First-principles data

PBE+D3(BJ) run on hexagonal WReS₄ (P6̄m2, No. 187) finished: volume of the unit cell (Z = 1) = 102.7 Å³
PET-OMat-S (machine-learned potential) run on orthorhombic Y₂Pt₈GaAl (Cmmm, No. 65) finished: unit cell volume = 431.6 Å³, number of atoms in the cell = 24